Computed values

crystal; space group; functional; average volume per atom [Å³/atom]
Ga3 Ir2 Ti3; P6̄2m, no. 189; HSE06; 15.7